DFT results

formula, space group, functional, volume of the unit cell (28 atoms) [Å³]
TiSi2N4, I-42d, GFN1-xTB (tight binding), 289.0